Calculated properties

compound  space group  method  result
InSbTe3  Cc, #9  PET-OMAD-S (machine-learned potential)  volume of the conventional unit cell 686.7 Å³; number of atoms in the cell 20
Ca2Sc2O5  P4/mmm  MACE-MPA-0+D3(BJ) (machine-learned potential)  unit-cell volume 122.5 Å³; number of formula units Z 1
LiKMoSe4  I-4, #82  r²SCAN+rVV10  unit cell volume 507.5 Å³; number of formula units Z 2; volume per atom 36.25 Å³
La2YAg6Al6  Fmmm, #69  r²SCAN  unit-cell volume 1260 Å³; number of atoms in the cell 60; volume per atom 21.00 Å³
FeP2TeO8  P-1  r²SCAN+U  unit cell volume (24 atoms) 338.4 Å³
MnPSe3  R-3, #148  MS2  unit cell volume (hexagonal axes, 30 atoms) 746.4 Å³; volume per atom 24.88 Å³
ScAl3O6  C2/c, #15  r²SCAN  cell volume V 408.4 Å³; number of atoms in the cell 40
CaAl2Si2O7(OH)2·H2O  Cmcm  PBE  volume of the unit cell (Z = 4) 697.7 Å³; volume per atom 9.180 Å³
La3NTe3  Cmce  r²SCAN+rVV10  volume of the unit cell 1715 Å³; number of formula units Z 8
Mn2GeS4  I-4  r²SCAN  unit cell volume 306.3 Å³; number of atoms in the cell 14; volume per atom 21.88 Å³
Pt  -  optB88-vdW  volume of the conventional unit cell 63.04 Å³; number of atoms in the cell 4; volume per atom 15.76 Å³
CaLaCoNbO6  Pc, #7  r²SCAN+U  volume of the conventional unit cell (20 atoms) 248.2 Å³
ordered Ba0.5Sr0.5Zr0.5Hf0.5O3  F-43m, #216  PBEsol  cell volume V (40 atoms) 567.8 Å³
ordered Zn0.2Cd0.8S0.8Se0.2  P1, #1  r²SCAN  volume of the conventional unit cell (10 atoms) 247.8 Å³; volume per atom 24.78 Å³
CsIO3  R3m, #160  BLYP  unit cell volume (hexagonal axes, 15 atoms) 348.5 Å³
CrF3  R-3c, #167  SCAN  volume of the conventional unit cell (hexagonal axes) 277.0 Å³; number of formula units Z 6; volume per atom 11.54 Å³